- CsLuW2O8 (P2/c), electrons: HSE06 + spin-orbit coupling (remark: The electrons are so heavy that they may hop rather than move in bands, which the calculation assumes) Seebeck coefficient (1e+18 cm⁻³ doping, 300 K) -699 μV/K, Seebeck coefficient (1e+19 cm⁻³ doping, 300 K) -501 μV/K, Seebeck coefficient (1e+20 cm⁻³ doping, 300 K) -304 μV/K, Seebeck coefficient (1e+21 cm⁻³ doping, 300 K) -119 μV/K
- La₃As₂Te (Immm): r2SCAN+rVV10 CIE L* 63, a* value 0.00, CIELAB b* (+ yellow, − blue) 1, CIELAB chroma C* 1
- magnesium zinc tungsten oxide MgZn₂WO₆ (R3), aluminum at the zinc position (3-fold site), 1 out of 8: optB86b-vdW (remark: doubtful: it includes the strain energy of another functional's geometry) substitution energy E_sub -2.83 eV
- intermetallic Rh₂ZnAl (Fm3̄m), uniaxial strain ∥ [001]: +2%: DFT-r2SCAN (remark: without LO-TO splitting) ω_max(Γ) 301 1/cm
- Ta4AuGaC2 (P-6m2): DFT-r2SCAN volume 14.5 Å³ per atom
- Na-ordered γ-NaCo₂O₄: r2SCAN+U C11 300 GPa, C12 25.4 GPa, C13 87.2 GPa, C22 122 GPa, C23 27.5 GPa, C33 305 GPa
- tantalum iridium silicide TaIrSi (P2₁/m), Ir-193 Mossbauer data: DFT-r2SCAN average Mössbauer isomer shift (IS) referenced to iridium metal 0.05 mm/s
- Ag2IrF6 (C2/m): DFT-r2SCAN magnetic moment at the Ir site 0.49 Bohr magnetons